## trigonal Hf2TiS6 [P-3m1, no. 164], +2% biaxial strain in the (0001) plane, other dimensions held
MACE-MPA-0+D3(BJ) (machine-learned potential) results
lowest zone-centre optic mode frequency (negative when imaginary): -78.01 1/cm

## moganite (SiO2), Li interstitial defect (Li_i)
r²SCAN with HSE06 band edges results
remark: further charges may be stable
PL band width W(300 K) for hole capture by the 0 state: 1.15 eV